First-principles data

At the r2SCAN level, triclinic K24Mo11O45 (space group P1) shows a unit-cell volume of 1518 Å³ and a number of atoms in the cell of 80.

At the r2SCAN+D3(BJ) level, rhombohedral SrBi2O4 (space group R-3m) shows a volume of the conventional unit cell (hexagonal axes) of 402.3 Å³, a number of formula units Z of 3 and a volume per atom of 19.16 Å³.